{"compound": "Ti2VAs2", "space_group": "I4/mmm", "method": "DFT-r2SCAN", "ρ [g/cm^3]": 6.24, "formation energy with respect to competing phases [meV/atom]": 52, "E_coh [eV atom⁻¹]": 4.85, "electronic DOS g(E_F) [per eV per atom]": 0.58}
{"compound": "CsMn4As3", "space_group": "P4/mmm", "method": "DFT-r2SCAN", "ρ [g/cm^3]": 5.04, "formation energy with respect to competing phases [meV/atom]": -62, "E_coh [eV atom⁻¹]": 3.36}
{"compound": "CoO(OH)", "space_group": "Cmc21", "measured": "CoO(OH) (heterogenite, R-3m): density = 4.931 g/cm³ (calculated from X-ray cell)", "method": "r2SCAN+U+rVV10", "ρ [g/cm^3]": 4.88}
{"compound": "CsPaO3", "space_group": "Pm-3m", "method": "DFT-r2SCAN", "ρ [g/cm^3]": 7.87, "E_coh [eV atom⁻¹]": 6.41}
{"compound": "BaCo2S4", "space_group": "I4/m", "method": "DFT-r2SCAN", "ρ [g/cm^3]": 4.19, "formation energy with respect to competing phases [meV/atom]": 127, "E_coh [eV atom⁻¹]": 4.27}
{"compound": "ZnSO4", "space_group": "C2221", "measured": "ZnSO4 (Pnma): cohesive energy = 2389 kJ/mol (atomisation enthalpy at 298 K); ZnSO4 (orthorhombic, Pnma): density = 3.8 g/cm³ (298 K)", "method": "DFT-PBE", "ρ [g/cm^3]": 2.90, "formation energy with respect to competing phases [meV/atom]": 5, "E_coh [eV atom⁻¹]": 4.18}
{"compound": "Ca3UO6", "space_group": "R-3", "method": "DFT-r2SCAN", "ρ [g/cm^3]": 4.95, "formation energy with respect to competing phases [meV/atom]": -44, "E_coh [eV atom⁻¹]": 6.30}
{"compound": "double perovskite Ba2ScTaO6", "space_group": "Fm-3m", "method": "DFT-r2SCAN", "ρ [g/cm^3]": 7.09, "formation energy with respect to competing phases [meV/atom]": -103, "E_coh [eV atom⁻¹]": 6.81}
{"compound": "cubic Laves phase LaNi2", "method": "DFT-PBE", "ρ [g/cm^3]": 8.48, "formation energy with respect to competing phases [meV/atom]": 23, "E_coh [eV atom⁻¹]": 4.90, "electronic DOS g(E_F) [per eV per atom]": 0.52}
{"compound": "Au2HfIn", "space_group": "Fm-3m", "method": "DFT-r2SCAN", "ρ [g/cm^3]": 14.93, "formation energy with respect to competing phases [meV/atom]": 66, "E_coh [eV atom⁻¹]": 4.34, "electronic DOS g(E_F) [per eV per atom]": 0.27}
{"compound": "Pb4Se3S", "space_group": "Pm-3m", "method": "DFT-PBE", "ρ [g/cm^3]": 7.751, "average nearest-neighbour interatomic distance [Å]": 3.086, "unit cell dimension a [Å]": 6.173, "mean separation ⟨d⟩ between sulfur and its 6 closest neighbors [Å]": 3.086, "mean separation ⟨d⟩ between selenium and its 6 closest neighbors [Å]": 3.086}
{"compound": "LiZr2N3", "space_group": "R-3m", "method": "DFT-r2SCAN", "ρ [g/cm^3]": 5.57, "formation energy with respect to competing phases [meV/atom]": 44}
{"compound": "AuSnF8", "space_group": "Cm", "method": "DFT-r2SCAN", "ρ [g/cm^3]": 4.29, "formation energy with respect to competing phases [meV/atom]": 34, "E_coh [eV atom⁻¹]": 3.16}
{"compound": "PbBO2F", "space_group": "P21", "method": "DFT-r2SCAN", "ρ [g/cm^3]": 6.14, "formation energy with respect to competing phases [meV/atom]": 53, "E_coh [eV atom⁻¹]": 5.42}
{"compound": "Th3Pt3As4", "space_group": "I-43d", "method": "DFT-PBE", "ρ [g/cm^3]": 11.86, "formation energy with respect to competing phases [meV/atom]": -53, "E_coh [eV atom⁻¹]": 5.91}
{"compound": "Cs5Rb3Ca4Cl16", "space_group": "Pmc21", "system": "no spin", "method": "r2SCAN+rVV10", "ρ [g/cm^3]": 2.85, "E_coh [eV atom⁻¹]": 3.84}
{"compound": "ZrSnPo", "space_group": "P4/nmm", "method": "DFT-r2SCAN", "ρ [g/cm^3]": 8.95, "formation energy with respect to competing phases [meV/atom]": 0, "E_coh [eV atom⁻¹]": 4.31, "electronic DOS g(E_F) [per eV per atom]": 0.18}
{"compound": "KLaSe2", "space_group": "R-3m", "method": "r2SCAN+rVV10", "ρ [g/cm^3]": 4.38, "formation energy with respect to competing phases [meV/atom]": -104, "E_coh [eV atom⁻¹]": 4.74}
{"compound": "ReAlSi", "space_group": "P4/nmm", "method": "r2SCAN+rVV10", "ρ [g/cm^3]": 9.95, "formation energy with respect to competing phases [meV/atom]": -129, "E_coh [eV atom⁻¹]": 5.98}
{"compound": "Bi2Se3", "space_group": "Pnnm", "measured": "Bi2Se3 (R-3m): cohesive energy = 2.62 eV per atom (heats of formation); Bi2Se3 (hexagonal, R-3m): density = 7.5 g/cm³ (298 K)", "method": "DFT-r2SCAN", "ρ [g/cm^3]": 6.88, "formation energy with respect to competing phases [meV/atom]": -72, "E_coh [eV atom⁻¹]": 2.86}
{"compound": "CsTa(BO3)2", "space_group": "R-3m", "method": "DFT-r2SCAN", "ρ [g/cm^3]": 5.01, "E_coh [eV atom⁻¹]": 6.58}
{"compound": "Li2OsSi3", "space_group": "P63/mmc", "method": "DFT-r2SCAN", "ρ [g/cm^3]": 5.60, "formation energy with respect to competing phases [meV/atom]": 79, "E_coh [eV atom⁻¹]": 4.51, "electronic DOS g(E_F) [per eV per atom]": 0.50}
{"compound": "LiCuMn2O8(O2)", "space_group": "P1", "method": "DFT-PBE", "ρ [g/cm^3]": 1.94, "formation energy with respect to competing phases [meV/atom]": 1, "E_coh [eV atom⁻¹]": 4.25}
{"compound": "Cr3B4", "space_group": "Immm", "measured": "density = 5.763 g/cm³ (X-ray density)", "method": "DFT-r2SCAN", "ρ [g/cm^3]": 5.90, "formation energy with respect to competing phases [meV/atom]": 21, "E_coh [eV atom⁻¹]": 5.40, "electronic DOS g(E_F) [per eV per atom]": 0.51}